First-principles data

r²SCAN predicts that wurtzite SiGe (P63mc) has a conventional cell volume of 85.56 Å³, a number of formula units Z of 2 and a volume per atom of 21.39 Å³. GGA-PBEsol predicts that CaCd2Li (#225) has a conventional cell volume (16 atoms) of 368.3 Å³ and a volume per atom of 23.02 Å³. r²SCAN gives F5Na4O2 (#12) a conventional cell volume (Z = 2) of 269.3 Å³ and a volume per atom of 12.24 Å³. r²SCAN predicts that Al2Ir2La (#129) has a conventional cell volume of 188.9 Å³ and a number of formula units Z of 2. r²SCAN gives CuRh3Sr2 (#166) a conventional cell volume (hexagonal axes, 18 atoms) of 338.0 Å³ and a volume per atom of 18.78 Å³. HSE gives MoRh2W3 (#42) a conventional cell volume of 372.1 Å³ and a number of formula units Z of 4. CHGNet 0.3.0 (machine-learned potential) gives CuLi2NaSe4Ti (#111) a conventional cell volume of 228.7 Å³, a number of atoms in the cell of 9 and a volume per atom of 25.41 Å³. r2SCAN+rVV10 predicts that RhTe4Zr (#31) has a conventional cell volume (Z = 4) of 665.8 Å³ and a volume per atom of 27.74 Å³.